Compound & Case & Functional & Remark & Result \\
\hline
baddeleyite-type hafnium(IV) oxide & titanium atom occupying a hafnium lattice site paired with a calcium atom occupying a hafnium lattice site & r2SCAN & the host may rearrange around Ca_Hf–Ti_Hf(0) & metastable ε(0/-) − E_v 0.54 eV \\
monoclinic zirconium(IV) oxide & zirconium–oxygen divacancy & HSE06 & the host may rearrange around v_O–v_Zr(0) & metastable ε(0/-) − E_v 1.95 eV; metastable E_c − ε(0/-) 3.26 eV \\